According to HSE06, KNdGeS4 (space group P21) (remark: 4f levels left out) has a calculated band gap of 3.33 eV.
Experimentally, Ag2MnSnS4 (monoclinic) has a band gap of 2.0 eV. According to HSE06, Ag2MnSnS4 (space group I-42m) has a calculated band gap of 1.53 eV.
At the r2SCAN level, Nb6W5Mo (space group Immm) shows a calculated band gap of 0.00 eV.
According to HSE06, Co7Ge8WTe8 (space group P1) has a calculated band gap of 0.09 eV.
Experimentally, GaO(OH) (α, orthorhombic, Pnma) has an optical gap of 5.27 eV (direct allowed, sol-gel film on quartz annealed at 300 C, UV-VIS absorption). According to HSE06, diaspore-type GaO(OH) has a calculated band gap of 5.56 eV.
According to HSE06, (NO)(BF4) (space group Pnma) has a calculated band gap of 5.22 eV.
At the HSE06 level, ScSe2 (space group P4/nmm) shows a calculated band gap of 0.00 eV.
According to HSE06, K4Ag3AuC8 (space group Fmmm) has a calculated band gap of 3.56 eV.
According to r2SCAN+U, Sr3Cu2O4F2 (space group I4/mmm) has a calculated band gap of 1.04 eV.
According to r2SCAN+rVV10, TlCdFBr2 (space group P21/m) (under biaxial strain of +1% in the (001) plane, other dimensions fixed) has a calculated band gap of 3.62 eV.
According to r2SCAN, Sr3BiO5 (space group C2/c) has a calculated band gap of 1.75 eV.
At the HSE06 level, Rb3OF (space group C2/c) shows a calculated band gap of 1.54 eV.
According to HSE06, the (110) facet of Sc4RhPd3 (space group P4/mmm) (11.3 Å thick) has a calculated band gap of 0.00 eV.
According to r2SCAN, YbMn4Al8 (space group I4/mmm) has a calculated band gap of 0.00 eV.
At the r2SCAN+rVV10 level, Ti6WO15 (space group P21/m) shows a calculated band gap of 1.77 eV.
Experiment gives AgInSe2 (chalcopyrite, I-42d) a band gap of 1.24 eV (direct). At the HSE06 level, AgInSe2 (space group P3m1) shows a calculated band gap of 0.00 eV.
At the HSE06 level, Eu2BN2I (space group R-3m) shows a calculated band gap of 1.78 eV.
At the HSE06 level, Cs3Rb3MnCl8 (space group R-3m) shows a calculated band gap of 4.74 eV.
According to HSE06, AlOCl (space group Pca21) has a calculated band gap of 5.62 eV.
According to r2SCAN+rVV10, Ra6AgS5 (space group P21/m) has a calculated band gap of 0.00 eV.
At the HSE06 level, HfPdAu4 (space group C2/m) shows a calculated band gap of 0.00 eV.
According to HSE06, CaZnGe2N4 (space group I-4) has a calculated band gap of 3.05 eV.
According to HSE06, AgScP2Se6 (space group P-31c) has a calculated band gap of 2.39 eV.
At the HSE06 level, CsCrP2O7 (space group P21/c) shows a calculated band gap of 4.92 eV.
According to HSE06+D3(BJ), ZrSeTe (space group C2/m) (remark: doubtful) has a calculated band gap of 0.20 eV.
At the HSE06 level, ZrSnSe2Te2 (space group P-3m1) shows a calculated band gap of 0.00 eV.
At the TM level, the (010) facet of Ga4AlAsSb4 (space group Cm) (8.5 Å thick) shows a calculated band gap of 0.74 eV.
According to r2SCAN, Ir8Si (space group I4/mmm) has a calculated band gap of 0.00 eV.
According to HSE06, SrCaTiO4 (space group Pbcm) has a calculated band gap of 3.65 eV.
At the r2SCAN level, Pd14GaTe (space group Amm2) shows a calculated band gap of 0.00 eV.
According to MS-B86bl, Nb2Cr3 (space group I4/mmm) has a calculated band gap of 0.00 eV.
According to r2SCAN+rVV10, NaV5Te8 (space group Cm) has a calculated band gap of 0.19 eV.